Computed values

* Ti2ZnC (R-3m): r²SCAN wavelength (dip in reflectance) 520 nm, reflectance (dip in reflectance) 41 %
* La<sub>3</sub>Ga<sub>2</sub>Ge<sub>3</sub> (Cmcm): r²SCAN wavelength (dip in reflectance) 400 nm, reflectance (dip in reflectance) 48 %
* HfAuZn<sub>11</sub> (C2/m): r²SCAN wavelength (dip in reflectance) 490 nm, reflectance (dip in reflectance) 57 %
* SrTiNbIr<sub>2</sub> (I-4m2): r²SCAN wavelength (dip in reflectance) 570 nm, reflectance (dip in reflectance) 42 %
* La<sub>6</sub>SnBi (P4/mmm): r²SCAN wavelength (dip in reflectance) 440 nm, reflectance (dip in reflectance) 45 %
* Mg5NiAg4 (P4/mmm): r²SCAN wavelength (dip in reflectance) 610 nm, reflectance (dip in reflectance) 66 %
* Ca<sub>5</sub>AgIn<sub>4</sub> (P4/mmm): r²SCAN wavelength (dip in reflectance) 500 nm, reflectance (dip in reflectance) 51 %
* Ta<sub>3</sub>AsTe<sub>3</sub> (P6<sub>3</sub>/m): r²SCAN wavelength (dip in reflectance) 430 nm, reflectance (dip in reflectance) 35 %
* Sr<sub>3</sub>Ga<sub>2</sub>Al<sub>3</sub> (P6<sub>3</sub>/mmc): r²SCAN wavelength (dip in reflectance) 690 nm, reflectance (dip in reflectance) 51 %
* Sc<sub>2</sub>Ti<sub>3</sub>TaN<sub>6</sub> (C2/m): r²SCAN wavelength (dip in reflectance) 430 nm, reflectance (dip in reflectance) 12 %
* K<sub>2</sub>FeIrO<sub>6</sub> (Fm-3m): r²SCAN+U wavelength (dip in reflectance) 620 nm, reflectance (dip in reflectance) 29 %
* Ca2Pt2As (Immm): r²SCAN wavelength (dip in reflectance) 450 nm, reflectance (dip in reflectance) 36 %
* LiNi<sub>6</sub>Si<sub>6</sub> (P6/mmm): r²SCAN wavelength (dip in reflectance) 470 nm, reflectance (dip in reflectance) 39 %
* NbRu3 (I4/mmm): r²SCAN wavelength (dip in reflectance) 400 nm, reflectance (dip in reflectance) 61 %
* Sc3NiRh2 (P4/mmm): r²SCAN wavelength (dip in reflectance) 500 nm, reflectance (dip in reflectance) 30 %
* Hf<sub>2</sub>RhCu (P4/mmm): r²SCAN wavelength (dip in reflectance) 400 nm, reflectance (dip in reflectance) 32 %